Computed values

According to PET-OMat-S (machine-learned potential), GaInS6Sb2 [R3] has a volume of the conventional unit cell (hexagonal axes) of 727.5 Å³ and a number of atoms in the cell of 30.
At the DFT-r2SCAN level, titanyl sulfate [C2/c] shows a unit cell volume of 673.1 Å³, a number of formula units Z of 8 and a volume per atom of 12.02 Å³.